[r2SCAN] SbB3O6 (C2, No. 5), for T = 600 K: volumetric heat capacity at constant volume = 3.03 MJ/(m³ K)
[r2SCAN + spin-orbit coupling] HgCd2Te3 (Cc), holes (remark: The undoped crystal's own electrons and holes change the coefficient by 10 μV/K or more up to 10¹⁸ per cm³ at 600 K and up to 10¹⁹ at 900 K, and the second set's often at heavier doping and lower temperature too. Those values, of which some even have their sign reversed, hang on the gap, and on giving electrons and holes the same relaxation time. r2SCAN usually makes a gap too narrow. HSE06 gives these bands a gap of 0.72 eV): maximum S²σ/τ at 300 K = 5.2 ×10¹⁰ W/(m K² s), maximum S²σ/τ at 600 K = 15 ×10¹⁰ W/(m K² s), maximum S²σ/τ at 900 K = 27 ×10¹⁰ W/(m K² s)
[r2SCAN] IrFeMnTa (F-43m, No. 216): magnetic moment at the Ta site = -0.24 μ_B, magnetic moment at the Mn site = 3.64 μ_B, magnetic moment at the Fe site = 1.64 μ_B, magnetic moment at the Ir site = 0.27 μ_B
[r2SCAN] Al2GaTi2 (P4/m, No. 83): G = 85.0 GPa, tensile modulus = 206 GPa, Poisson's ratio (μ) = 0.21, ρ_calc = 4.63 g/cm^3, bulk modulus B = 119 GPa, universal anisotropy index (5G_V/G_R + K_V/K_R − 6) = 0.38
[r2SCAN+rVV10 shifted to the HSE06 gap] YKGe2Cl8 (P-1, No. 2): static index of refraction (electronic only) = 1.85, ε_inf = 3.44, RI at 589 nm = 1.91, Δn (long-wavelength limit) = 0.095, birefringence value (Δn) at λ = 589 nm = 0.117, V_d = 23
[r2SCAN+rVV10] BaEuI2F2 (P4mm): ΔE_f = -3.13 eV/atom
[HSE06] NpTa4O12 (I4/mmm): calculated VBM–CBM gap = 3.56 eV
[r2SCAN] Hf4GeC2As (P-6m2, No. 187): hafnium 5d occupation number per atom = 2.9, germanium 4s occupation number per atom = 1.4, centroid of the occupied Ge 4s PDOS (E_F = 0) = -8.79 eV, germanium 4p occupation number per atom = 2.8, centroid of the occupied Ge 4p PDOS (E_F = 0) = -2.88 eV, carbon 2p occupation number per atom = 3.3
[r2SCAN+rVV10 with HSE06 band edges] vertical WSi2N4/CdPSe3 heterostructure of monolayers (remark: this method failed a lab check: barrier for holes): valence band offset (CdPSe3 relative to WSi2N4) = -0.517 eV
[r2SCAN] scandium disilicide (Cmcm, No. 63): ΔE_f = -0.51 eV/atom
[r2SCAN] AlW2Ti2ZrC4 (P6_3/mmc, No. 194): energy relative to competing phases = 67 meV per atom
[r2SCAN] amorphous Co89Ta11 (remark: a learned potential made the glass): volumetric mass density = 10.319 g/cm^3, mean number of nearest neighbours = 12.507, average bond length = 2.554 angstrom, ΔE_f = 0.079 eV/atom